First-principles data

Calculations on Ra2SmBiO6 [Fm-3m] with r2SCAN yield a formation energy from the elements of -2.57 eV per atom. With r2SCAN, we obtain for RbSrHgBi [F-43m] a formation energy from the elements of -0.66 eV per atom. Calculations on NbTaC2 [P4/nmm] with LDA (remark: doubtful: it includes the strain energy of another functional's geometry) yield a formation energy from the elements of -0.71 eV per atom. Calculations on ordered Hf0.5Ti0.5O [R-3m] with PBEsol yield a formation energy from the elements of -2.36 eV per atom. With r2SCAN, we obtain for V3BeN [Cmcm] a formation energy from the elements of -0.75 eV per atom. With r2SCAN+rVV10, we obtain for NaOH·3H2O [Cm] a formation energy from the elements of -1.15 eV per atom. Calculations on La2Se2S [Pnma] with HSE06 yield a formation energy from the elements of -2.32 eV per atom. Calculations on CsLi2Sb [Pmmn] with PBE yield a formation energy from the elements of -0.58 eV per atom. Calculations on PtMoS [P4/nmm] with r2SCAN+rVV10 yield a formation energy from the elements of -0.44 eV per atom. With r2SCAN+U, we obtain for RbAgNi2F6 [R32] a formation energy from the elements of -2.24 eV per atom. Calculations on Ba2BiGaO6 [Fm-3m] with r2SCAN yield a formation energy from the elements of -2.16 eV per atom. With r2SCAN+rVV10, we obtain for TlBi2O4I [P4/mmm] a formation energy from the elements of -1.12 eV per atom. With r2SCAN+rVV10, we obtain for LiBaI3 [R-3c] a formation energy from the elements of -1.74 eV per atom. With SCAN, we obtain for CdGeO3 ilmenite [R-3] (remark: doubtful: it includes the strain energy of another functional's geometry) a formation energy from the elements of -1.66 eV per atom. With r2SCAN, we obtain for caesium magnesium phosphate [Pnma] a formation energy from the elements of -2.73 eV per atom. With r2SCAN, we obtain for K2InBi [I41cd] a formation energy from the elements of -0.38 eV per atom. Calculations on PdNiGeSi [Pmn21] with PW91 (remark: doubtful: it includes the strain energy of another functional's geometry) yield a formation energy from the elements of -0.39 eV per atom. Calculations on KZnP3O9 [P-6c2] with r2SCAN yield a formation energy from the elements of -2.31 eV per atom. With r2SCAN, we obtain for ThZr(CN2)N2 [Pm] a formation energy from the elements of -1.27 eV per atom. Calculations on LuFe2Si2 [I4/mmm] (no spin) with r2SCAN yield a formation energy from the elements of -0.47 eV per atom. Calculations on Mn2Fe3B4 [Immm] with r2SCAN yield a formation energy from the elements of -0.31 eV per atom. With r2SCAN, we obtain for RbAg3O2 [Cccm] a formation energy from the elements of -0.47 eV per atom. Calculations on Rh2CuBe3 [P-3m1] with r2SCAN yield a formation energy from the elements of -0.57 eV per atom. With PBE, we obtain for LuSc3(BO3)4 [R32] a formation energy from the elements of -2.96 eV per atom.